Calculated properties

Crystal	Space group	Functional	Result
Rb2CeCu3F12	R-3m, rhombohedral	r2SCAN+U	minimum Cu–F interatomic distance 1.90 Å; minimum Ce–F interatomic distance 2.19 Å; minimum Rb–F interatomic distance 3.01 Å
ScZr3In	Cmcm, orthorhombic	r2SCAN	d ln μ/d ln V of the magnetic moment μ 9.94; inverse volume compressibility 83.6 GPa